First-principles data

[r2SCAN+rVV10] AgPuTeSe (space group C2/m): ΔE_hull = 54 meV atom⁻¹, crystal binding energy relative to isolated atoms = 4.10 eV atom⁻¹, ρ = 8.44 g/cc, SOC-corrected formation energy = -1.048 eV atom⁻¹
[r2SCAN] SrYF₅ (space group C2/c, monoclinic): ΔE_hull = 16 meV atom⁻¹, crystal binding energy relative to isolated atoms = 5.86 eV atom⁻¹, ρ = 4.74 g/cc
[r2SCAN] CsKCdH₄ (space group Cmcm, orthorhombic): ΔE_hull = 23 meV atom⁻¹, crystal binding energy relative to isolated atoms = 1.93 eV atom⁻¹, ρ = 3.12 g/cc
[r2SCAN+rVV10] HfSnO₃ (space group R3̄, rhombohedral): ΔE_hull = 149 meV atom⁻¹, crystal binding energy relative to isolated atoms = 6.50 eV atom⁻¹, ρ = 6.74 g/cc, SOC-corrected formation energy = -2.748 eV atom⁻¹
[r2SCAN] ordered Cs₀.₅Rb₀.₅ClF (space group I4mm, tetragonal): ΔE_hull = 8 meV atom⁻¹, crystal binding energy relative to isolated atoms = 2.96 eV atom⁻¹, ρ = 3.37 g/cc
[r2SCAN+U] lithium manganese(II) phosphate (space group Cmcm, orthorhombic): ΔE_hull = 17 meV atom⁻¹, ρ = 3.57 g/cc [expt.: LiMnPO4 (lithiophyllite, Pnma): density = 3.542 g/cm³ (X-ray cell)]
[r2SCAN] Sr₂Ru₃O₈ (space group C2/m, monoclinic): ΔE_hull = 39 meV atom⁻¹, crystal binding energy relative to isolated atoms = 5.29 eV atom⁻¹, ρ = 5.60 g/cc
[r2SCAN+rVV10] C₁₃H₁₃AgN₆O₄ (space group P1̄, triclinic): ΔE_hull = 372 meV atom⁻¹, crystal binding energy relative to isolated atoms = 4.78 eV atom⁻¹, ρ = 2.02 g/cc
[r2SCAN+U] CaGaNpCl₆ (space group P3̄1c, trigonal): ΔE_hull = 96 meV atom⁻¹, ρ = 3.31 g/cc
[r2SCAN+U] chromium(III) tantalate (space group P2₁/c, monoclinic): ΔE_hull = 13 meV atom⁻¹, ρ = 7.51 g/cc, SOC-corrected formation energy = -2.859 eV atom⁻¹
[r2SCAN] zinc aluminum selenide (space group P4̄2m, tetragonal): ΔE_hull = 10 meV atom⁻¹, crystal binding energy relative to isolated atoms = 3.66 eV atom⁻¹, ρ = 4.31 g/cc [expt.: ZnAl2Se4 (chalcopyrite type, I-4): density = 4.37 g/cm³]
[r2SCAN] SrNbF₇ (space group P2₁/m, monoclinic): ΔE_hull = 0.0 meV atom⁻¹, crystal binding energy relative to isolated atoms = 5.33 eV atom⁻¹, ρ = 4.42 g/cc